MgCo₄P₂ (space group P4₂/mnm) | DFT-r2SCAN | volume 11.7 Å3/atom
KNa2Cu3P2 (space group R-3m) | DFT-HSE06 | volume 20.1 Å3/atom